Simulation summary

HSE06 predicts that KCaGd2Y3O5Br2Cl4 (Cm) has a net moment per formula unit of 0.00 μB.
rev-vdW-DF2 gives tetragonal Si1 Te1 Ti1 (P4/nmm, tetragonal) a net magnetic moment of 0.00 μB/formula unit.
r2SCAN predicts that YP3O9 (Cc) has a magnetic moment per formula unit of 0.00 μB.
r2SCAN gives rhombohedral O3 Sb1 Sc1 (R3m, rhombohedral) a magnetic moment of 0.00 μB per formula unit.
AM05 predicts that monoclinic Co1 Ni1 Ru2 (P2/m, monoclinic) (remark: another spin order may be lower) has a M$_{tot}$ of 2.44 μB per formula unit.
r²SCAN+U predicts that trigonal B2 Ge1 Mn1 O6 (P312, trigonal) has a total spin moment of 0.00 μB per formula unit.
r²SCAN+U+rVV10 gives rhombohedral Fe1 O6 Sb3 (R3c, rhombohedral) a total magnetic moment per formula unit of 0.00 Bohr magnetons.
r2SCAN gives tetragonal H1 Li1 Mn2 S2 (I$\bar{4}$m2, tetragonal) a total spin moment of 0.00 μB per formula unit.
r2SCAN gives GaSbO4 (I41md) a total magnetic moment of 0.00 μB per formula unit.
HSEsol gives trigonal Co2 Fe2 Ni1 Pt1 (P$\bar{3}$m1, trigonal) (remark: another spin order may be lower) a total magnetic moment of 10.81 μB/formula unit.
r²SCAN+rVV10 gives WMoO2S2 (Pmc21) a net moment per formula unit of 0.00 μB.
WC gives rock-salt chromium mononitride (remark: not the ground state) a total spin moment per formula unit of 2.17 μB.
r²SCAN+rVV10 predicts that monoclinic Pd6 Sb1 Sr2 (C2/m, monoclinic) has a magnetic moment per formula unit of 0.00 μB.
r2SCAN gives monoclinic Ba1 Ni3 Se4 (C2/m, monoclinic) a M$_{tot}$ of 0.00 μB per formula unit.
r2SCAN gives tetragonal Fe3 Ga1 Mn6 (I4$_{1}$md, tetragonal) a total magnetic moment of 14.31 μB per formula unit.
MN15-L gives trigonal B2 Ba1 Be2 F2 Ni1 O6 (P$\bar{3}$, trigonal) (remark: another spin order may be lower) a total magnetic moment per formula unit of 2.00 μB.
PBEsol predicts that orthorhombic Al2 Co2 Ir1 Mn2 Ni1 (Imma, orthorhombic) (remark: another spin order may be lower) has a magnetic moment of 8.78 μB per formula unit.
r2SCAN gives Na6Co2O5 (P42/mnm) a net magnetic moment of 0.00 μB/formula unit.
r2SCAN predicts that PdBeSi (P-62m) has a net magnetic moment of 0.00 μB/formula unit.
r²SCAN+U gives monoclinic ferric titanate (Fe$_{2}$TiO$_{5}$) (Pc, monoclinic) a net magnetic moment of 0.00 μB/formula unit.
HSE06 predicts that CoPt2In3 (P-3m1) (remark: another spin order may be lower) has a total spin moment of 1.92 μB per formula unit.
r2SCAN predicts that rhombohedral Bi1 C3 Ti4 (R$\bar{3}$m, rhombohedral) (remark: the magnetic order is undecided) has a total magnetic moment per formula unit of 0.00 μB.
PBE predicts that tetragonal Fe1 Mn1 Ni2 (P4/mmm, tetragonal) has a magnetic moment per formula unit of 7.53 μB.
r2SCAN predicts that ZrTaOs2Si2 (Pmn21) has a total magnetic moment of 0.00 μB/formula unit.
r²SCAN+rVV10 gives MgZnBe2Se4 (I-4) a total spin moment of 0.00 μB/formula unit.
r2SCAN predicts that orthorhombic Nb1 Ti3 (Amm2, orthorhombic) has a M$_{tot}$ of 0.00 μB per formula unit.
r²SCAN+U predicts that rhombohedral O3 V1 Zr1 (R$\bar{3}$, rhombohedral) has a net moment per formula unit of 0.00 μB.
r²SCAN+U gives CuMg14MnO16 (Pmmm) a magnetic moment of 4.00 μB/formula unit.
r2SCAN predicts that orthorhombic Al6 O20 Si1 Te3 (Cmmm, orthorhombic) has a total spin moment per formula unit of 0.00 μB.
r2SCAN gives orthorhombic Al3 Gd2 Ni3 Y1 (Amm2, orthorhombic) a net moment of 0.00 μB/formula unit.
PBE+SOC gives cubic Mn1 Zn1 (Pm$\bar{3}$m, cubic) (remark: other calculations of this phase find no net moment) a magnetic moment of 2.77 μB per formula unit.
r2SCAN predicts that LaTiAl2O6 (P-3m1) (remark: another spin order may be lower) has a net magnetic moment of 1.00 μB per formula unit.